First-principles data

V₄SeS₃ (P6̄m2, No. 187) was studied in DFT-r2SCAN, where its total spin moment equals 0.00 μB per formula unit.
K₂RhTe₂ (Immm, No. 71) was studied in r2SCAN+rVV10 (remark: the magnetic order is undecided), where its total spin moment equals 1.0 μB per formula unit.
Within DFT-PBE, LaRh3 (R-3m) is found to have a total spin moment of 0.00 μB per formula unit.
Y2ScNi (Imm2) was studied in DFT-r2SCAN, where its total spin moment equals 0.00 μB per formula unit.
Hf₂MnFeIr₂Al₂ (P4̄m2, No. 115) was studied in r2SCAN+rVV10, where its total spin moment equals 4.67 μB per formula unit.
Within r2SCAN+rVV10, ZnSiAsP (I2₁2₁2₁, No. 24) is found to have a total spin moment of 0.00 μB per formula unit.
AgMg₂InS₄ (I4̄2m, No. 121) was studied in DFT-HSE06, where its total spin moment equals 0.00 μB per formula unit.
RbK₃Np₂Se₆ (C2/m, No. 12) was studied in r2SCAN+rVV10, where its total spin moment equals 0.00 μB per formula unit.
Sr₂MnWO₆ (I4/m, No. 87) was studied in DFT-PBEsol (remark: not the ground state), where its total spin moment equals 4.36 μB per formula unit.
Nd₂O₂Te (neodymium oxytelluride) (I4/mmm, No. 139) was studied in DFT-r2SCAN (remark: 4f moments left out), where its total spin moment equals 0.00 μB per formula unit.
GdAl3(BO3)4 (R32) was studied in DFT-PBE, where its total spin moment equals 7.0 μB per formula unit.
Within r2SCAN+rVV10, YC (C2/m) (remark: the magnetic order is undecided) is found to have a total spin moment of 0.21 μB per formula unit.
Cs2I5Br (Cm) was studied in r2SCAN+rVV10, where its total spin moment equals 0.00 μB per formula unit.
Within r2SCAN+rVV10, K₃NaMg₂Si₂O₈ (C2, No. 5) is found to have a total spin moment of 0.00 μB per formula unit.
Within DFT-r2SCAN, KBaAmWO₆ (F4̄3m, No. 216) is found to have a total spin moment of 6.0 μB per formula unit.
Within DFT-r2SCAN, CsMgH₃ (R3̄m, No. 166) is found to have a total spin moment of 0.00 μB per formula unit.
Within DFT-r2SCAN, CeY₁₁Co₃₅GaB₂₄ (Cm, No. 8) (remark: the magnetic order is undecided) is found to have a total spin moment of 3.29 μB per formula unit.
Within r2SCAN+rVV10, Ba₃SiO (R3̄c, No. 167) is found to have a total spin moment of 0.00 μB per formula unit.
Within DFT-r2SCAN, RbCo₂As₂ (I4/mmm, No. 139) is found to have a total spin moment of 0.00 μB per formula unit.
CrAl4 (I4/m) was studied in DFT-HSE06 (remark: other calculations of this phase find no net moment), where its total spin moment equals 0.64 μB per formula unit.
LiVF6 (P21/c) was studied in DFT-r2SCAN, where its total spin moment equals 0.00 μB per formula unit.
Within DFT-PBEsol, Rh₇Co (Fm3̄m, No. 225) (remark: not the ground state) is found to have a total spin moment of 3.10 μB per formula unit.
Within DFT-r2SCAN, La2MnTaN5 (Cmc21) is found to have a total spin moment of 0.25 μB per formula unit.
KHgP (P6₃/mmc, No. 194) was studied in r2SCAN+rVV10, where its total spin moment equals 0.00 μB per formula unit.
Within r2SCAN+U, AlV₂F₉ (P3̄m1, No. 164) is found to have a total spin moment of 0.00 μB per formula unit.
VAu7 (Fm-3m) was studied in DFT (LDA), where its total spin moment equals 3.23 μB per formula unit.
Tb₅MgIn₃ (P6₃/mcm, No. 193) was studied in DFT-r2SCAN (remark: 4f moments left out; the magnetic order is undecided), where its total spin moment equals 1.05 μB per formula unit.
VMo₂Se₄Te₂ (P3m1, No. 156) was studied in TM (remark: another spin order may be lower), where its total spin moment equals 0.95 μB per formula unit.
K2Ga(CO3)(PO4) (P21/m) was studied in DFT-r2SCAN, where its total spin moment equals 0.00 μB per formula unit.
Within DFT-r2SCAN, Cd₂Re₆O₃N₉ (R3, No. 146) is found to have a total spin moment of 0.00 μB per formula unit.
SrCuSF (P4/nmm, No. 129) was studied in r2SCAN+rVV10, where its total spin moment equals 0.00 μB per formula unit.
Within AK13, CaNiF5 (Immm) is found to have a total spin moment of 0.00 μB per formula unit.